DFT results

| formula | symmetry | case | method | result | observed |
|---|---|---|---|---|---|
| TaB | Cmcm | - | WC | calculated energy band gap 0.00 eV | band gap = 0 eV (a metal, no gap) |
| F$_{5}$OSrV | Pbcm | - | DFT (r2SCAN) | bandgap (r2SCAN, SOC not included) 3.37 eV | - |
| InPt$_{2}$RhY$_{3}$Zn$_{2}$ | Amm2 | - | DFT (r2SCAN) | lightness (L*) 73; a* (CIELAB colour) 9; CIE 1976 b* coordinate -4; metric chroma C*$_{ab}$ 10 | - |
| F$_{2}$FeO$_{2}$Sb | C2/c | neutral oxygen-site vacancy, at the O-rich extreme | r2SCAN+U | Δμ$_{tot}$ 0.0 μ_B | - |
| mercury phosphide HgP$_{2}$ | Pna2$_{1}$ | (0 1 0) facet, top layer P, then Hg | DFT (r2SCAN) | specific surface energy 0.68 J m⁻² | - |
| intermetallic Mg$_{4}$AgAu$_{5}$ | P4/mmm | - | DFT (r2SCAN) | Ag 4d partial density of states at the Fermi level per eV per Ag atom 0.039; Au 5d partial density of states at the Fermi level per eV per Au atom 0.047 | - |
| cesium magnesium chloride Cs$_{2}$MgCl$_{4}$ | Pnma | (1 0 0) facet, top layer Cs, then a half layer of Cl and Cs | r2SCAN+rVV10 | specific surface energy 0.26 J m⁻² | - |
| CaMg5Ga2 | Immm | - | DFT (r2SCAN) | Drude plasma frequency in the a direction 4.6 eV; ħω_p,b 4.5 eV; ħω_p,c 5.0 eV | - |